First-principles data

Within DFT-PBEsol, CsRbAu6Se4 in #8 is found to have a formation energy per atom of -0.29 eV atom⁻¹.
Within PET-OMAD-S+D3(BJ) (machine-learned potential), Ga2AlAs2P in #8 is found to have a formation energy per atom of -0.33 eV atom⁻¹.
ScGa2CrSe6 in #31 was studied in r2SCAN+rVV10, where its formation energy per atom equals -1.05 eV atom⁻¹.
SiGe2 in #20 was studied in PET-OMAD-S (machine-learned potential), where its formation energy per atom equals 0.14 eV atom⁻¹.
Within MACE-MPA-0 (machine-learned potential), SrAu2AgZn2 in P-3m1 is found to have a formation energy per atom of -0.42 eV atom⁻¹.
Within r2SCAN+U+rVV10, MnH2Cl4 in #12 is found to have a formation energy per atom of -1.01 eV atom⁻¹.
Co4Sn in #87 was studied in DFT (r2SCAN), where its formation energy per atom equals 0.16 eV atom⁻¹.
Ba2Ag3In4Ga in #115 was studied in DFT (r2SCAN), where its formation energy per atom equals -0.39 eV atom⁻¹.
SrScCuTe3 in P21/m was studied in r2SCAN+rVV10, where its formation energy per atom equals -1.31 eV atom⁻¹.
Be2GeO4 in #122 was studied in DFT (r2SCAN), where its formation energy per atom equals -2.43 eV atom⁻¹.
Within r2SCAN+rVV10, Ca2SnSe4 in #62 is found to have a formation energy per atom of -1.49 eV atom⁻¹.
Ba3ZnSb2O9 in #194 was studied in DFT (r2SCAN), where its formation energy per atom equals -2.32 eV atom⁻¹.
Within DFT (r2SCAN), Ca2Zn12Ga5 in R-3m is found to have a formation energy per atom of -0.17 eV atom⁻¹.
Within r2SCAN+rVV10, Ga2Sn2O5 in #5 is found to have a formation energy per atom of -1.68 eV atom⁻¹.
La5S4Br in #166 was studied in r2SCAN+rVV10, where its formation energy per atom equals -2.28 eV atom⁻¹.
Within DFT (LDA), RbAuS in #63 is found to have a formation energy per atom of -0.79 eV atom⁻¹.
Y2Pd2Ge in #71 was studied in hybrid DFT (HSE06) (remark: doubtful: it includes the strain energy of another functional's geometry), where its formation energy per atom equals -1.04 eV atom⁻¹.
Within DFT (r2SCAN), Ca2MgInN in P4/mmm is found to have a formation energy per atom of -0.66 eV atom⁻¹.
MgTa2O6 in P321 was studied in hybrid DFT (HSE06), where its formation energy per atom equals -2.94 eV atom⁻¹.
Within DFT (r2SCAN), Tl3Al13S21 in #8 is found to have a formation energy per atom of -1.20 eV atom⁻¹.
Within DFT (r2SCAN), NdTeF in #129 is found to have a formation energy per atom of -2.90 eV atom⁻¹.
TiIrGe in Ima2 was studied in DFT (r2SCAN), where its formation energy per atom equals -0.77 eV atom⁻¹.
LiGeP in #156 was studied in DFT (r2SCAN), where its formation energy per atom equals -0.35 eV atom⁻¹.
Within rMS-RPBEl, In2BiS in #166 is found to have a formation energy per atom of -0.06 eV atom⁻¹.
In8As7Sb in #146 was studied in MACE-MPA-0+D3(BJ) (machine-learned potential), where its formation energy per atom equals -0.10 eV atom⁻¹.
RaZrS3 in #194 was studied in r2SCAN+rVV10, where its formation energy per atom equals -2.08 eV atom⁻¹.
Within DFT (r2SCAN), Rh5IrAl6 in #65 is found to have a formation energy per atom of -1.15 eV atom⁻¹.
BaAu2AlGa in #25 (1 + 1 superlattice) was studied in rSCAN, where its formation energy per atom equals -0.62 eV atom⁻¹.
Within DFT (r2SCAN), CsErCdTe3 in Cmcm is found to have a formation energy per atom of -1.29 eV atom⁻¹.
Na2ZnGe2S6 in #9 was studied in RPBE (remark: it relaxed far from the starting structure), where its formation energy per atom equals -0.69 eV atom⁻¹.
YRh2Zn3 in #191 was studied in DFT (r2SCAN), where its formation energy per atom equals -0.59 eV atom⁻¹.
Within DFT (r2SCAN), Ba2Pd2In in #43 is found to have a formation energy per atom of -0.65 eV atom⁻¹.